Calculations on Pb$_{2}$TiBiSe$_{6}$ (R$\bar{3}$) (-2% equibiaxial strain in (0001)) with PBEsol+DMFT yield an electronic specific heat coefficient of 9.34 mJ/(mol K²). With PBEsol+DMFT, we obtain for MgFeCu$_{2}$N (P4/mmm) an electronic specific heat coefficient of 30.895 mJ/(mol K²).